Calculated properties

Q: What does r²SCAN+rVV10 give for ordered Rb<sub>0.5</sub>K<sub>0.5</sub>MgAs (P4mm, tetragonal)?
A: The hull distance is 3 meV/atom, the cohesive energy is 2.76 eV/atom and the D<sub>calc</sub> is 3.27 g/cm³.

Q: What does r²SCAN+rVV10 give for Bi1 Br1 Cd1 Se2 (C2/m, monoclinic)?
A: The hull distance is 0.0 meV/atom, the cohesive energy is 2.84 eV/atom, the D<sub>calc</sub> is 6.82 g/cm³ and the E<sub>form</sub> (SOC) is -0.631 eV/atom.

Q: What does r²SCAN+rVV10 give for H4 K2 O6 Te1 (C2/c, monoclinic)?
A: The hull distance is 0.0 meV/atom, the cohesive energy is 3.76 eV/atom, the D<sub>calc</sub> is 3.09 g/cm³ and the E<sub>form</sub> (SOC) is -1.385 eV/atom.

Q: What does r2SCAN give for Ag2 As1 Se4 Y1 (P2/m, monoclinic)?
A: The hull distance is 80 meV/atom, the cohesive energy is 3.57 eV/atom and the D<sub>calc</sub> is 6.31 g/cm³.

Task: estimate the r²SCAN+rVV10 result for Cl4 I2 Pt1 Rb2 (I4/mmm, tetragonal).
Answer: hull distance 20 meV/atom, cohesive energy 3.09 eV/atom, D<sub>calc</sub> 4.58 g/cm³ and E<sub>form</sub> (SOC) -1.319 eV/atom

Q: What does r2SCAN give for ordered Sr<sub>0.5</sub>Ca<sub>0.5</sub>F<sub>2</sub> (I4<sub>1</sub>/amd, tetragonal)?
A: The hull distance is 14 meV/atom, the cohesive energy is 5.46 eV/atom and the D<sub>calc</sub> is 3.82 g/cm³.

Task: estimate the r2SCAN result for H8 La1 N4 Na1 (Cc, monoclinic).
Answer: hull distance 0.0 meV/atom, cohesive energy 3.63 eV/atom and D<sub>calc</sub> 2.55 g/cm³

Task: estimate the r²SCAN+U result for Cr1 Mg1 Ni1 O9 P2 (Pnma, orthorhombic).
Answer: hull distance 52 meV/atom and D<sub>calc</sub> 3.61 g/cm³

Task: estimate the r2SCAN result for B1 La1 S3 (P2<sub>1</sub>/m, monoclinic).
Answer: hull distance 66 meV/atom, cohesive energy 5.29 eV/atom and D<sub>calc</sub> 3.71 g/cm³

Q: What does r²SCAN+rVV10 give for Ag1 K1 Se4 Y2 (Cmcm, orthorhombic)?
A: The hull distance is 24 meV/atom, the cohesive energy is 4.67 eV/atom and the D<sub>calc</sub> is 5.05 g/cm³.

Task: estimate the r2SCAN result for Ba1 O6 Ru2 (P-31m, trigonal).
Answer: hull distance 0.0 meV/atom, cohesive energy 5.19 eV/atom and D<sub>calc</sub> 5.38 g/cm³

Task: estimate the r²SCAN+rVV10 result for C<sub>6</sub>H<sub>6</sub>Cl<sub>2</sub>FeN<sub>2</sub>S<sub>2</sub> (C2/c, monoclinic).
Answer: hull distance 281 meV/atom, cohesive energy 4.57 eV/atom and D<sub>calc</sub> 2.11 g/cm³

Task: estimate the r²SCAN+U result for MnGeO4 (Cmmm).
Answer: hull distance 0.0 meV/atom and D<sub>calc</sub> 5.70 g/cm³

Task: estimate the r²SCAN+rVV10 result for C7H7NO (P21/c).
Answer: hull distance 192 meV/atom, cohesive energy 5.02 eV/atom and D<sub>calc</sub> 1.44 g/cm³

Task: estimate the r²SCAN+rVV10 result for C<sub>6</sub>H<sub>8</sub>CdN<sub>10</sub>O<sub>4</sub> (C2/c, monoclinic).
Answer: hull distance 219 meV/atom, cohesive energy 4.62 eV/atom and D<sub>calc</sub> 2.23 g/cm³

Task: estimate the r²SCAN+rVV10 result for Br6 H2 Tc1 (C2/c, monoclinic).
Answer: hull distance 15 meV/atom, cohesive energy 2.66 eV/atom and D<sub>calc</sub> 4.11 g/cm³

Task: estimate the r2SCAN result for Eu2AlH7 (C2/c).
Answer: hull distance 0.0 meV/atom, cohesive energy 2.94 eV/atom and D<sub>calc</sub> 5.05 g/cm³

Q: What does r²SCAN+U give for F6 Na1 Rb2 W1 (Fm-3m, cubic)?
A: The hull distance is 0.0 meV/atom and the D<sub>calc</sub> is 5.08 g/cm³.

Task: estimate the r²SCAN+rVV10 result for C<sub>15</sub>H<sub>11</sub>Br<sub>2</sub>N<sub>3</sub>Zn (C2/c, monoclinic).
Answer: hull distance 194 meV/atom, cohesive energy 5.11 eV/atom and D<sub>calc</sub> 2.16 g/cm³

Q: What does r²SCAN+U give for Co1 Ir1 La2 O6 (P2<sub>1</sub>/c, monoclinic)?
A: The hull distance is 0.0 meV/atom, the D<sub>calc</sub> is 8.25 g/cm³ and the E<sub>form</sub> (SOC) is -2.512 eV/atom.

Q: What does r²SCAN+rVV10 give for ordered Sr<sub>0.5</sub>Ca<sub>0.5</sub>S (P4/mmm, tetragonal)?
A: The hull distance is 32 meV/atom, the cohesive energy is 5.03 eV/atom and the D<sub>calc</sub> is 3.17 g/cm³.

Q: What does r2SCAN give for NaRhO(AsO4) (C2/c)?
A: The hull distance is 28 meV/atom, the cohesive energy is 4.30 eV/atom and the D<sub>calc</sub> is 4.97 g/cm³.

Task: estimate the r2SCAN result for Be1 Ce1 La1 N3 (P2<sub>1</sub>/m, monoclinic).
Answer: hull distance 20 meV/atom, cohesive energy 5.79 eV/atom and D<sub>calc</sub> 6.28 g/cm³

Q: What does r2SCAN give for As1 Mn1 O1 Sc1 (P4/nmm, tetragonal)?
A: The hull distance is 99 meV/atom, the cohesive energy is 5.20 eV/atom and the D<sub>calc</sub> is 5.14 g/cm³.